- molybdenite (MoS<sub>2</sub>) [P6<sub>3</sub>/mmc], hydrogen interstitial paired with rhenium incorporated on the molybdenum sublattice (H<sub>i</sub>–Re<sub>Mo</sub>): HSE06 metastable charge-state transition level (2+/+) under the CBM 1.08 eV, metastable donor ionization energy (+/0) 1.12 eV